Formula & Space group & Case & Theory & Result & experiment \\
\hline
spinel MnFe2O4 & Fd-3m & transition: Curie & r2SCAN linear response & T_C^MFA (linear response) 1086 K; paramagnetic Curie temperature θ_p from linear-response theory -1142 K; spin-wave bandwidth (linear response) 181 meV; linear-response spin-wave stiffness constant 632 meV Å² & Curie-Weiss temperature 580 K (spinel, polycrystal, magnetic susceptibility) \\
strontium iron oxide SrFe2O4 & F-43m & transition: Curie & r2SCAN linear response, mean field & T_C^MFA (linear response) 2014 K & - \\
Co7Al intermetallic & Im-3m & transition: Curie & PBE linear response, mean field & T_C^MFA (linear response) 1631 K & - \\